Simulation summary

At the r²SCAN+rVV10 level, LiBaYBr₆ (space group P3̄1c) shows a ΔHf of -2.15 eV atom⁻¹.
At the HSE06 level, a Zn-on-Ta substitution in B-Ta₂O₅ (remark: further charges may be stable) shows a charge-state transition level (+1/+2) referenced to the VBM of 1.29 eV, a charge-state transition level (+1/+2) under the CBM of 3.41 eV, a charge-state transition level (−3/+1) referenced to the VBM of 1.63 eV and a charge-state transition level (−3/+1) under the CBM of 3.07 eV.